Compound	Space group	Functional	Cell volume V (12 atoms) [Å³]	Volume per atom [Å³]
TaCuAl	Imma	DFT-PBEsol	169.8	14.15